DFT results

niobium gallium carbide (Nb3GaC2) (P6_3/mmc) / r2SCAN / ε″ (interband, 0.5 eV): 38 / ε″ (interband, 0.75 eV): 36 / ε″ (interband, 1 eV): 31 / ε″ (interband, 1.25 eV): 30 / ε″ (interband, 1.5 eV): 39 / ε″ (interband, 2 eV): 33
scandium cadmium carbide (Sc2Cd2C) (R-3m) / r2SCAN / ε″ (interband, 3 eV): 8.3 / ε″ (interband, 5 eV): 5.4